First-principles data

We ran PBEsol+DMFT on a (0001)-oriented Al3Rh surface [P6_3/mmc, hexagonal] (7.7-Å-thick slab) and found that its electronic heat capacity coefficient γ is 4.580 mJ/(mol K²).
When Ga3NiCa4 [Pmm2, orthorhombic] is calculated with r2SCAN meta-GGA, the energy above hull is 49 meV/atom, the cohesive energy is 3.11 eV/atom, the states at Fermi level is 0.57 per eV per atom, the unenhanced Sommerfeld coefficient is 10.64 mJ/(mol K²) and the density is 3.53 g/cm³.
When RuRhSr2O6 [R-3, rhombohedral] is calculated with r2SCAN meta-GGA, the isochoric heat capacity (50 K) is 35 J/(mol K), the isochoric heat capacity (100 K) is 95 J/(mol K), the isochoric heat capacity (200 K) is 168 J/(mol K), the isochoric heat capacity (298 K) is 202 J/(mol K), the isochoric heat capacity (600 K) is 235 J/(mol K) and the isochoric heat capacity (1000 K) is 244 J/(mol K).
We ran r2SCAN meta-GGA on Y6MoO12 [R-3] and found that its isochoric heat capacity (50 K) is 51 J/(mol K), its isochoric heat capacity (100 K) is 154 J/(mol K), its isochoric heat capacity (200 K) is 300 J/(mol K), its isochoric heat capacity (298 K) is 374 J/(mol K), its isochoric heat capacity (600 K) is 445 J/(mol K) and its isochoric heat capacity (1000 K) is 462 J/(mol K).
We ran r²SCAN+U+rVV10 on V2FrBr6 [C2/m, monoclinic] and found that its energy above hull is 62 meV/atom, its states at Fermi level is 0.41 per eV per atom, its unenhanced Sommerfeld coefficient is 8.73 mJ/(mol K²), its density is 4.16 g/cm³ and its formation energy with spin-orbit coupling is -1.287 eV/atom.
We ran r2SCAN meta-GGA on HfZrO4 (HZO) [P-4m2, tetragonal] and found that its isochoric heat capacity (50 K) is 18.6 J/(mol K), its isochoric heat capacity (100 K) is 47.4 J/(mol K), its isochoric heat capacity (200 K) is 89.4 J/(mol K), its isochoric heat capacity (298 K) is 113.4 J/(mol K), its isochoric heat capacity (600 K) is 138.0 J/(mol K) and its isochoric heat capacity (1000 K) is 145.2 J/(mol K).
We ran r2SCAN meta-GGA on FeSn2 (iron distannide) [Fm-3m, cubic] and found that its energy above hull is 206 meV/atom, its cohesive energy is 3.52 eV/atom, its states at Fermi level is 0.50 per eV per atom, its unenhanced Sommerfeld coefficient is 3.54 mJ/(mol K²), its density is 7.45 g/cm³ and its formation energy with spin-orbit coupling is 0.208 eV/atom.
When Pt12Ni6Mn [R-3, rhombohedral] is calculated with r2SCAN meta-GGA, the energy above hull is 50 meV/atom, the cohesive energy is 5.39 eV/atom, the states at Fermi level is 0.93 per eV per atom, the unenhanced Sommerfeld coefficient is 41.8 mJ/(mol K²), the density is 17.19 g/cm³ and the formation energy with spin-orbit coupling is -0.149 eV/atom.
When Nb2VCN2 [I4/mmm, tetragonal] is calculated with PBEsol+DMFT, the electronic heat capacity coefficient γ is 9.060 mJ/(mol K²).
When gamma-indium monoselenide (InSe) [R3m, rhombohedral] is calculated with r²SCAN+rVV10, the vibrational entropy (50 K) is 15.4 J/(mol K), the vibrational entropy (100 K) is 35.4 J/(mol K), the vibrational entropy (200 K) is 64.4 J/(mol K), the vibrational entropy (298 K) is 83.0 J/(mol K), the vibrational entropy (600 K) is 117.2 J/(mol K) and the vibrational entropy (1000 K) is 142.4 J/(mol K). Experimentally, it has a standard entropy of 81.6 J/(mol K) (rhombohedral, 298 K).
When IrEu3O7 [Cmcm, orthorhombic] is calculated with r2SCAN meta-GGA, the energy above hull is 0.0 meV/atom, the cohesive energy is 5.53 eV/atom, the states at Fermi level is 0.59 per eV per atom, the unenhanced Sommerfeld coefficient is 15.2 mJ/(mol K²), the density is 8.61 g/cm³ and the formation energy with spin-orbit coupling is -2.507 eV/atom.
We ran r²SCAN+rVV10 on bcc bismuth (Bi) and found that its energy above hull is 187 meV/atom, its cohesive energy is 2.36 eV/atom, its states at Fermi level is 0.62 per eV per atom, its unenhanced Sommerfeld coefficient is 1.46 mJ/(mol K²), its density is 11.36 g/cm³ and its formation energy with spin-orbit coupling is 0.181 eV/atom. Experiment gives Bi (R-3m) a cohesive energy of 2.16 eV per atom and a Sommerfeld coefficient of 0.008 mJ/(mol K²). Experiment gives Bi (rhombohedral, R-3m) a density of 9.8 g/cm³ (298 K).
We ran r²SCAN+rVV10 on glassy Te0.7Ge0.15In0.15 (remark: a learned potential made the glass) and found that its vibrational entropy at 300 K is 5.82 k_B per atom and its zero-point energy is 18.9 meV/atom.
We ran r2SCAN meta-GGA on HfMnNaS3 [P2_1/m, monoclinic] and found that its energy above hull is 84 meV/atom, its cohesive energy is 4.69 eV/atom, its states at Fermi level is 0.18 per eV per atom, its unenhanced Sommerfeld coefficient is 2.46 mJ/(mol K²), its density is 4.70 g/cm³ and its formation energy with spin-orbit coupling is -1.429 eV/atom.
We ran PBEsol+DMFT on Fe4RuHf [F-43m, cubic] and found that its electronic heat capacity coefficient γ is 103.74 mJ/(mol K²).
When Ba2TiO4 (barium orthotitanate) [P2_1/c, monoclinic] is calculated with r²SCAN, harmonic, at constant volume, the harmonic heat capacity at 298 K by r2SCAN is 143.5 J/(mol K). Measurements on it find a heat capacity of 149.2 J/(mol K) (298.42 K).